First-principles data

compound, space group, method, result
CsBaAs, "P-62m, #189", MS-B86bl, volume of the unit cell (Z = 3) 371.5 Å³
Pb3ZnSeTe3, "Amm2, #38", r2SCAN meta-GGA, volume of the unit cell 529.9 Å³; number of atoms in the cell 16
HfTi2N3, "Immm, #71", PET-OMAD-S (machine-learned potential), volume of the unit cell 120.9 Å³; number of formula units Z 2; volume per atom 10.07 Å³
EuFe2Os2B4, P-4, GGA-PBE, volume of the unit cell 211.7 Å³; number of formula units Z 2; volume per atom 11.76 Å³
MgScIrSn, "F-43m, #216", MACE-MPA-0 (machine-learned potential), volume of the unit cell 287.2 Å³; number of formula units Z 4; volume per atom 17.95 Å³
TiWAl6, "C2/m, #12", GGA-PBEsol, volume of the unit cell 242.0 Å³; number of atoms in the cell 16
CdHg3Br8, "Pmm2, #25", PBE+D3(BJ), volume of the unit cell 398.4 Å³; number of formula units Z 1
CdIrF6, "R-3, #148", r2SCAN meta-GGA, volume of the unit cell (hexagonal axes) 335.0 Å³; number of formula units Z 3